Simulation summary

When Au3Ag (I4/mmm) is calculated with r²SCAN, the conventional cell volume (Z = 2) is 139.7 Å³ and the volume per atom is 17.46 Å³.

When Hf2SiGeO8 (I-4m2) is calculated with GGA-PBEsol, the conventional cell volume is 268.6 Å³, the number of formula units Z is 2 and the volume per atom is 11.19 Å³.

When Pt3Ge (I4/mcm) is calculated with r²SCAN, the conventional cell volume is 244.6 Å³ and the number of atoms in the cell is 16.

We ran GGA-PBE on YCoSn (P-62m) and found that its conventional cell volume is 178.5 Å³ and its number of formula units Z is 3.

When Ba2YTaO6 (No. 225) is calculated with RPBE, the conventional cell volume is 632.8 Å³, the number of atoms in the cell is 40 and the volume per atom is 15.82 Å³.

When TiAsO4F (No. 12) is calculated with HSE, the conventional cell volume is 385.0 Å³ and the number of formula units Z is 4.

We ran r²SCAN on CaMnFeThO6 (No. 4) and found that its conventional cell volume (20 atoms) is 234.4 Å³.

When LiNbO3-type LiTaO3 is calculated with MACE-MPA-0 (machine-learned potential), the conventional cell volume (hexagonal axes, Z = 6) is 326.0 Å³ and the volume per atom is 10.87 Å³.

We ran MACE-MPA-0 (machine-learned potential) on Co3Si2 (No. 166) and found that its conventional cell volume (hexagonal axes) is 359.2 Å³ and its number of formula units Z is 6.

We ran r²SCAN on ZrTa2C (Cmmm) and found that its conventional cell volume is 130.1 Å³ and its number of formula units Z is 2.

We ran GGA-PBEsol on MgHfZn2 (Fm-3m) and found that its conventional cell volume (16 atoms) is 269.7 Å³.

When RbLiCdTe2 (No. 119) is calculated with DFT-LDA, the conventional cell volume (Z = 2) is 294.5 Å³.

We ran r2SCAN+D3(BJ) on HgO (No. 15) and found that its conventional cell volume (8 atoms) is 129.9 Å³.

When Bi3SBr7 (P3m1) is calculated with r2SCAN+rVV10, the conventional cell volume is 366.7 Å³ and the number of formula units Z is 1.

We ran r2SCAN+U on ZnV7O17 (No. 12) and found that its conventional cell volume is 1445 Å³ and its number of atoms in the cell is 100.

We ran HSE on HfLi4Hg (No. 12) and found that its conventional cell volume (12 atoms) is 223.8 Å³ and its volume per atom is 18.65 Å³.

We ran r²SCAN on VCr2Ga (No. 131) and found that its conventional cell volume is 108.0 Å³ and its number of formula units Z is 2.

When Cs2AgAs (Cmcm) is calculated with GGA-PBEsol, the conventional cell volume (16 atoms) is 560.5 Å³.

When NiMo2O4 (No. 9) is calculated with r2SCAN+U, the conventional cell volume is 332.9 Å³, the number of atoms in the cell is 28 and the volume per atom is 11.89 Å³.

When hexagonal close-packed Pd is calculated with r²SCAN, the conventional cell volume is 30.12 Å³, the number of atoms in the cell is 2 and the volume per atom is 15.06 Å³.

When Na2B6Se3 (No. 167) is calculated with r²SCAN, the conventional cell volume (hexagonal axes) is 1065 Å³, the number of atoms in the cell is 66 and the volume per atom is 16.14 Å³.

When ZrTiSnSe6 (No. 156) is calculated with rev-vdW-DF2, the conventional cell volume is 219.4 Å³ and the number of formula units Z is 1.

We ran vdW-DF-C09 on CsRb2AuC4N4 (No. 9) (remark: doubtful: the cell isn't fully relaxed) and found that its conventional cell volume is 1044 Å³, its number of formula units Z is 4 and its volume per atom is 21.75 Å³.

When CsGd2Ag3Te5 (No. 63) is calculated with r2SCAN+rVV10, the conventional cell volume (Z = 4) is 1371 Å³.